Computed values

Q: What does r2SCAN meta-GGA give for HfV2Ga4 in I4/mmm, #139?
A: The C_V at 50 K is 39.9 J/(mol K), the C_V at 100 K is 100.8 J/(mol K), the C_V at 200 K is 149.1 J/(mol K), the C_V at 298 K is 162.4 J/(mol K), the C_V at 600 K is 171.5 J/(mol K) and the C_V at 1000 K is 173.6 J/(mol K).

Q: What does r2SCAN meta-GGA give for Ag2CuAsO4 in P1, #1?
A: The phonon contribution to the entropy (T = 50 K) is 36.8 J/(mol K), the phonon contribution to the entropy (T = 100 K) is 90.4 J/(mol K), the phonon contribution to the entropy (T = 200 K) is 173.6 J/(mol K), the phonon contribution to the entropy (T = 298 K) is 234.4 J/(mol K), the phonon contribution to the entropy (T = 600 K) is 358.4 J/(mol K) and the phonon contribution to the entropy (T = 1000 K) is 456.0 J/(mol K).